Simulation summary

Compound	Symmetry	System	Method	Remark	Result	experiment
LaRu4P12	Im-3, cubic	-	r2SCAN+DMFT at 600 K with a fixed double counting	-	magnetic-ion character at the poorer band edge in DMFT, set to 0 if gapless or if a wide band determines the gap 0.00 %	-
Zr2Te4O11Cl2	P-1, triclinic	-	r2SCAN+rVV10	-	in-plane conduction-band effective mass 1.9 m₀; me* (DOS) 3.7 m₀; conduction-band effective DOS at 300 K 1.8e+20 cm⁻³; gap to the next-higher conduction band 0.02 eV; mh* 1.0 m₀; hole mass mh along the layers 0.91 m₀	-
BaNb4O6	P4/mmm, tetragonal	single cobalt impurity atom	r2SCAN meta-GGA	it replaces Nb	enthalpy of solution at saturation 1.89 eV; solute relaxation volume -6.0 Å³ per solute atom; solute magnetic moment 1.7 Bohr magnetons	-
Ta4Co2N	Fd-3m, cubic	-	r2SCAN meta-GGA	-	size of the N NMR quadrupolar coupling CQ 0.032 MHz; highest ν_NQR(N) 0.024 MHz	-
RbNaHfS3	C2/c	-	r2SCAN+rVV10	-	atomization energy per atom with SOC 4.60 eV per atom	-
AgCuHgGeS4	Ama2, orthorhombic	-	r2SCAN meta-GGA	-	average volume per atom 21.8 Å³/atom	-
F-43m BAs(110) on P-4m2 Ga2AsP(100) [zincblende (110)]	-	-	r2SCAN+rVV10	-	work of separation (WoS) 1.22 J/m²; smallest cross-interface atomic separation 2.03 Å; potential step due to the interface dipole 0.21 eV	-
CsRbCd2P2	P4mm, tetragonal	(001)-plane biaxial strain: -1.6%	HSE06 hybrid DFT	-	calculated Eg 1.12 eV	-
Sc2VB6	P6/mmm, hexagonal	-	r2SCAN meta-GGA	-	Drude plasma energy ħΩ_p 3.76 eV; vF,rms 5.50 ×10⁵ m/s; product of resistivity and mean free path 19.9 ×10⁻¹⁶ Ω m²; ωp,min 3.44 eV; largest intraband plasma frequency 3.91 eV; ρ × λ (best axis) 18.0 ×10⁻¹⁶ Ω m²	-
CoO	R-3m	-	r2SCAN+U	-	energy above the convex hull 0.0 meV/atom; crystal density 6.43 g/cc	CoO (rock salt, Fm-3m): density = 6.44 g/cm³ (303 K, X-ray density)
YRuIr2B	P4/mmm	-	r2SCAN meta-GGA	-	bulk modulus B 229 GPa	-
BaMo4O8(PO4)2	I-42m, tetragonal	H in an interstitial position	r2SCAN with HSE06 band edges	-	(0/+1) donor level above the valence band 2.06 eV; (0/+1) donor level below the conduction band 1.15 eV; (-1/0) acceptor level above the valence band 2.89 eV; (-1/0) acceptor level below the conduction band 0.33 eV	-